Computed values

Y2NiSe (space group Cmcm) was studied in r²SCAN, where its minimum Ni–Ni interatomic distance equals 2.57 Å, its shortest Y–Ni bond length equals 2.88 Å and its shortest Y–Se bond length equals 2.88 Å.
Within r²SCAN+U+rVV10, CsCuBr3 (space group C222_1) is found to have a Cs 5p electron count per atom (filled states) of 6.0, a centre of gravity of the occupied Cs 5p states with respect to the top of the valence band of -6.71 eV, a Cu 3d electron count per atom (filled states) of 9.5, a centre of gravity of the occupied Cu 3d states with respect to the top of the valence band of -3.23 eV, a Br 4p electron count per atom (filled states) of 5.5 and a centre of gravity of the occupied Br 4p states with respect to the top of the valence band of -1.65 eV.
Within GW (G0W0 from r²SCAN), GaO (space group Imm2) is found to have a computed direct band gap of 3.54 eV, a QP weight at the VBM of 0.78, a quasiparticle residue at the bottom of the conduction band of 0.82, a computed Eg (with SOC) of 3.54 eV and a computed Eg^dir (with SOC) of 3.54 eV.
the CoNiBe2 (211) surface (space group P4/mmm) (non-spin-polarized) was studied in r²SCAN, where its surface energy σ equals 3.28 J/m^2.
Within r²SCAN+rVV10 with HSE06 band edges, Pm-3m NbO(100) on F-43m Li2AgSb(100) (remark: this method failed a lab check: a barrier's change between two metals on one substrate) is found to have a Schottky barrier to the conduction band of 0.98 eV and a Schottky barrier to the valence band of -0.31 eV.
TaTiNbMo3 (space group P2_1/m) was studied in PET-MAD-S 1.6 (machine-learned potential), where its cell volume per atom equals 16.6 A^3/atom.
ZrAuAl (space group P-62m) was studied in r²SCAN, where its plasma frequency equals 1.06 eV, its RMS Fermi velocity equals 1.68 ×10⁵ m/s, its product of electrical resistivity ρ and carrier mean free path λ equals 88.5 ×10⁻¹⁶ Ω m², its ωp,min equals 0.91 eV, its Drude plasma energy (maximum over directions) equals 1.31 eV and its ρλ product along the best axis equals 64.8 ×10⁻¹⁶ Ω m².
BaAgIn3 (space group Cmcm) was studied in r²SCAN, where its ħω_p (intraband, unscreened) equals 4.72 eV, its lowest of the three principal unscreened plasma energies equals 4.17 eV, its lowest plasmon frequency equals 10.17 eV, its localized surface plasmon resonance quality factor −ε1/ε2 at 633 nm equals 0.32, its opaque-surface solar absorptance α_sol equals 38 % and its fraction of daylight transmitted by a 10-nm-thick film equals 29 %.